{"formula": "Ca2Cu2Ga", "sg": "Immm", "case": "(001) surface, ending in Ca over Cu2Ga", "xc": "r2SCAN", "surface energy [J/m²]": 0.75}
{"formula": "C4N4S3", "sg": "Pbcn", "case": "(010) surface", "xc": "r²SCAN+rVV10", "surface energy [J/m²]": 0.19}